Computed values

crystal & space group & theory & result \\
\hline
Ba1 Pb3 Se4 & Cmmm, #65 & BEEF-vdW & volume of the conventional unit cell 521.0 Å³; number of atoms in the cell 16 \\
TaNb5As4Se10 & I4mm & HSE & volume of the conventional unit cell 750.0 Å³; number of atoms in the cell 40; volume per atom 18.75 Å³ \\
SrMg2As2 & I4/mmm & HSE & volume of the conventional unit cell (10 atoms) 243.2 Å³; volume per atom 24.32 Å³ \\
Bi1 Cs4 H1 & C2/c, #15 & r2SCAN+rVV10 & volume of the conventional unit cell (Z = 4) 1081 Å³ \\
marcasite-type RuAs2 & Pnnm & MACE-MPA-0+D3(BJ) (machine-learned potential) & volume of the conventional unit cell 99.56 Å³; number of formula units Z 2 \\
Zr8Ni2AlGa & P422 & MACE-MPA-0 (machine-learned potential) & volume of the conventional unit cell (12 atoms) 235.9 Å³ \\
Al1 B2 N2 P1 & I$\bar{4}$m2, #119 & GGA-PBEsol & volume of the conventional unit cell (Z = 2) 111.6 Å³; volume per atom 9.298 Å³ \\
Ge3 Sb8 Si3 & Pm, #6 & PET-OMat-S (machine-learned potential) & volume of the conventional unit cell 469.6 Å³; number of formula units Z 1 \\
Mg4 Rh1 Sc5 & P4/mmm, #123 & r²SCAN & volume of the conventional unit cell 221.0 Å³; number of atoms in the cell 10 \\
C1 Co3 Ni3 & P31m, #157 & GGA-PBEsol & volume of the conventional unit cell 69.02 Å³; number of atoms in the cell 7 \\
Al1 C1 N1 Ti1 & P3m1, #156 & PET-MAD-S 1.6 (machine-learned potential) & volume of the conventional unit cell (Z = 1) 44.20 Å³; volume per atom 11.05 Å³ \\
Cu2 Hg1 In2 Se5 & Cm, #8 & SG4 & volume of the conventional unit cell (20 atoms) 499.5 Å³; volume per atom 24.98 Å³ \\
As1 In4 P1 Sb2 & Pm, #6 & PBE+D3 & volume of the conventional unit cell (8 atoms) 252.2 Å³ \\
C2 Cu1 N2 Na1 & P3m1, #156 & r²SCAN & volume of the conventional unit cell (Z = 1) 81.96 Å³; volume per atom 13.66 Å³ \\
F6 Pb1 Zn1 & R$\bar{3}$, #148 & SevenNet-l3i5 (machine-learned potential) & volume of the conventional unit cell (hexagonal axes) 365.6 Å³; number of formula units Z 3 \\
As2 Hg1 S4 & C2, #5 & r2SCANh & volume of the conventional unit cell (Z = 2) 368.1 Å³ \\